Calculated properties

| Crystal | Space group | System | Method | Remark | Result | lab value |
|---|---|---|---|---|---|---|
| FrCmTe2 | R-3m | - | r2SCAN+rVV10 | - | calculated smallest direct band-gap energy Eg,dir 1.71 eV; calculated Eg (with SOC) 1.37 eV | - |
| strontium bismuth manganese sulfide Sr2BiMnS5 | Cmc21 | - | HSE06 | - | calculated smallest direct band-gap energy Eg,dir 0.84 eV; calculated Eg (with SOC) 0.67 eV | - |
| Na2SrEuF8 | I-4m2 | - | HSE06 | - | calculated smallest direct band-gap energy Eg,dir 0.71 eV | - |
| ilmenite (TiFeO3) | - | - | r2SCAN+rVV10 | - | calculated smallest direct band-gap energy Eg,dir 0.18 eV | - |
| C20H20N4 | P-1 | - | HSE06 | - | calculated smallest direct band-gap energy Eg,dir 3.86 eV; calculated Eg (with SOC) 3.86 eV | - |
| Cu2GeSeS2 | Imm2 | - | HSE06 | - | calculated smallest direct band-gap energy Eg,dir 0.75 eV; calculated Eg (with SOC) 0.75 eV; crystallographic density Dx 4.81 g/cc; decomposition energy ΔEd (compound minus competing phases) -10 meV atom⁻¹ | - |
| NiCl2·4H2O | P21/c | - | HSE06 | - | calculated smallest direct band-gap energy Eg,dir 5.60 eV | - |
| AlInCu2SeS3 | P1 | - | HSE06 | - | calculated smallest direct band-gap energy Eg,dir 1.88 eV | - |
| ErOF | P21/c | - | HSE06 | 4f levels left out | calculated smallest direct band-gap energy Eg,dir 6.74 eV; calculated Eg (with SOC) 6.60 eV | - |
| chalcopyrite SnBeAs2 | I-42d | - | HSE06 | - | calculated smallest direct band-gap energy Eg,dir 1.55 eV | - |
| In2Ra3O5Cl2 | I4/mmm | - | r²SCAN | - | calculated smallest direct band-gap energy Eg,dir 2.39 eV; calculated Eg (with SOC) 1.81 eV | - |
| potassium cerium chloride KCe2Cl6 | C2/c | - | HSE06 | - | calculated smallest direct band-gap energy Eg,dir 1.26 eV | - |
| inverse spinel In2MgS4 | Imma | based on the r2SCAN crystal structure | TASK | - | calculated smallest direct band-gap energy Eg,dir 2.29 eV | - |
| Ca5GeSe6 | C2/m | - | HSE06 | - | calculated smallest direct band-gap energy Eg,dir 3.25 eV; calculated Eg (with SOC) 2.91 eV | - |
| Ba3NF3 | P21/m | - | HSE06 | - | calculated smallest direct band-gap energy Eg,dir 2.63 eV; calculated Eg (with SOC) 2.27 eV | - |
| C19H12N2O2 | C2221 | - | HSE06 | - | calculated smallest direct band-gap energy Eg,dir 3.62 eV; calculated Eg (with SOC) 3.62 eV | - |
| rubidium zinc sulfide Rb2Zn3S4 | Ibam | - | HSE06 | - | calculated smallest direct band-gap energy Eg,dir 3.92 eV; calculated Eg (with SOC) 3.90 eV | - |
| Sr2K4SiP4 | Cc | - | HSE06 | - | calculated smallest direct band-gap energy Eg,dir 1.50 eV; calculated Eg (with SOC) 1.50 eV | - |
| strontium zinc arsenide Sr2Zn2As3 | C2/m | - | HSE06 | - | calculated smallest direct band-gap energy Eg,dir 0.73 eV | - |
| sodium silver tin bromide NaAgSnBr6 | P312 | - | r2SCAN+rVV10 | - | calculated smallest direct band-gap energy Eg,dir 1.22 eV; calculated Eg (with SOC) 0.94 eV | - |
| CuGe2P3 | Imm2 | - | HSE06 | - | calculated smallest direct band-gap energy Eg,dir 0.60 eV; calculated Eg (with SOC) 0.33 eV; calculated direct band gap with SOC 0.61 eV | CuGe2P3 (E1, F-43m): optical gap = 0.9 eV (powder, 300 K, diffuse reflection); CuGe2P3 (phase not stated): band gap = 0.9 eV (298 K) |
| silver lead iron fluoride Ag2PbFeF8 | P2/m | - | r2SCAN+U | - | calculated smallest direct band-gap energy Eg,dir 0.39 eV; calculated Eg (with SOC) 0.30 eV | - |
| CuScTe2 | P2/m | - | HSE06 | - | calculated smallest direct band-gap energy Eg,dir 0.94 eV; calculated Eg (with SOC) 0.17 eV; calculated direct band gap with SOC 0.66 eV | - |
| AuAsS | Pca21 | - | GW (G₀W₀@r2SCAN) | - | calculated smallest direct band-gap energy Eg,dir 1.22 eV; VBM quasiparticle weight Z 0.75; quasiparticle weight at the conduction band minimum 0.77; calculated Eg (with SOC) 0.88 eV; calculated direct band gap with SOC 1.12 eV | - |